DFT results

With r2SCAN meta-GGA, we obtain for rhombohedral Nb3Mo9Mn8C4 [R32] a cell volume per atom of 14 Å³ per atom.